r²SCAN predicts that Sr6CN2Se (P4/mmm) has a cell volume V of 252.5 Å³ and a number of atoms in the cell of 10.
HSE12 gives LaZn4 (I4/mmm, no. 139) a cell volume V (10 atoms) of 195.1 Å³ and a volume per atom of 19.51 Å³.